At the r²SCAN+rVV10 level, amorphous Ge–Sb–Te–Se (22 at.% Ge, 22 at.% Sb, 32 at.% Te and 24 at.% Se) (remark: a learned potential made the glass; this method failed its lab check; its conductivities tend to be low) shows a thermal conductivity at 100 K from Allen-Feldman theory of 0.138 W/(m·K), a thermal conductivity at 150 K from Allen-Feldman theory of 0.144 W/(m·K), a thermal conductivity at 200 K from Allen-Feldman theory of 0.147 W/(m·K), a thermal conductivity at 250 K from Allen-Feldman theory of 0.148 W/(m·K), a thermal conductivity at 400 K from Allen-Feldman theory of 0.149 W/(m·K) and a thermal conductivity at 500 K from Allen-Feldman theory of 0.150 W/(m·K).
According to DFT-r2SCAN, Ba2Pd2Pt [Immm] has a total DOS at the Fermi energy calculated with SOC of 0.21 per eV per atom.
According to MS-B86bl, a neutral Zr-on-Al antisite in ZrAgAl [P31m] (27-atom cell) has a density of states within about 0.4 eV of the Fermi energy of 0.711 states/eV per atom.
At the strained cells' levels (r²SCAN, without spin-orbit coupling) level, CuAuGaAlTe4 [No. 82] (temperature: 600, bands: hse06, carriers: holes, doping: 19) shows a valence-band deformation potential of 1.9 eV.